Computed values

r2SCAN meta-GGA gives the point defect Sr(La) in melt-quenched amorphous La2Si2O7 (site-averaged, E_F at VBM, μ from fcc Sr and dhcp La) (remark: the same calculation in HSE06 failed its lab check; a learned potential made the glass) a formation energy (charge 0) of 3.55 eV and a formation energy (charge -1) of 3.96 eV.
r2SCAN meta-GGA gives the point defect Cu(i) in melt-quenched amorphous GeO2 (average over defect sites, E_F − E_VBM = 0 eV, fcc Cu reference) (remark: the same calculation in HSE06 failed its lab check; a learned potential made the glass) a formation energy (charge +2) of -2.08 eV, a formation energy (charge +1) of -1.38 eV, a formation energy (charge 0) of 2.09 eV and a formation energy (charge -1) of 5.21 eV.
r2SCAN meta-GGA gives the point defect Na(i) in melt-quenched amorphous SrTiO3 (site-averaged value, E_F = E_v, μ(Na) = E(bcc Na) per atom) (remark: the same calculation in HSE06 failed its lab check; a learned potential made the glass) a formation energy (charge +1) of -3.14 eV and a formation energy (charge 0) of 0.11 eV.
r2SCAN meta-GGA predicts that the point defect Fe(Si) in melt-quenched amorphous ZrSiO4 (averaged over sites, E_F = E_VBM, chemical potentials from bcc Fe and elemental Si) (remark: the same calculation in HSE06 failed its lab check; a learned potential made the glass) has a formation energy (charge +1) of 5.19 eV, a formation energy (charge 0) of 5.51 eV, a formation energy (charge -1) of 6.71 eV, a formation energy (charge -2) of 9.86 eV and a formation energy (charge -3) of 14.51 eV.